Simulation summary

| Crystal | Symmetry | Method | Result |
|---|---|---|---|
| Y₃Ru₂ | I4/mmm | r2SCAN+rVV10 | unscreened plasma energy of free electrons 4.34 eV; least unscreened plasma energy over polarisations 4.08 eV; lowest plasmon 11.77 eV; plasmonic quality −ε1/ε2 at 633 nm 0.12; sunlight absorbed by an opaque piece 44 %; daylight through a 10 nm film 31 % |
| La₂MgAu₃Al₄ | P4̄m2 | DFT (r2SCAN) | unscreened plasma energy of free electrons 4.60 eV; least unscreened plasma energy over polarisations 3.67 eV; lowest plasmon 12.88 eV; sunlight absorbed by an opaque piece 42 %; daylight through a 10 nm film 27 %; width of hyperbolic range 0.00 eV |
| La₈GeSe₇ | Fm3̄m | r2SCAN+rVV10 | unscreened plasma energy of free electrons 4.17 eV; lowest plasmon 11.52 eV; sunlight absorbed by an opaque piece 53 %; daylight through a 10 nm film 61 %; mean interband ε2 from 800 to 2500 nm 2.7 |
| Zr₃Ir₂PdZn₂Al | Amm2 | DFT (r2SCAN) | unscreened plasma energy of free electrons 3.55 eV; least unscreened plasma energy over polarisations 2.95 eV; lowest plasmon 15.15 eV; sunlight absorbed by an opaque piece 42 %; daylight through a 10 nm film 19 %; width of hyperbolic range 0.00 eV |
| WCrSi₂ | P4mm | DFT (r2SCAN) | unscreened plasma energy of free electrons 3.20 eV; least unscreened plasma energy over polarisations 2.70 eV; lowest plasmon 22.90 eV; sunlight absorbed by an opaque piece 45 %; daylight through a 10 nm film 18 %; width of hyperbolic range 0.00 eV |
| Ba₂Pt₄AuGe₃ | P4̄m2 | DFT (r2SCAN) | unscreened plasma energy of free electrons 4.14 eV; least unscreened plasma energy over polarisations 2.59 eV; lowest plasmon 12.17 eV; plasmonic quality −ε1/ε2 at 633 nm 0.07; sunlight absorbed by an opaque piece 42 %; daylight through a 10 nm film 31 % |
| Ca₂LaPt₉ | R3̄m | DFT (r2SCAN) | unscreened plasma energy of free electrons 3.53 eV; least unscreened plasma energy over polarisations 2.71 eV; plasmonic quality −ε1/ε2 at 633 nm 0.34; sunlight absorbed by an opaque piece 37 %; daylight through a 10 nm film 21 %; width of hyperbolic range 0.00 eV |
| Pd₃PtSe₈ | R3̄m | r2SCAN+rVV10 | unscreened plasma energy of free electrons 1.52 eV; lowest plasmon 19.64 eV; sunlight absorbed by an opaque piece 49 %; daylight through a 10 nm film 20 %; width of hyperbolic range 0.00 eV; mean interband ε2 from 800 to 2500 nm 15 |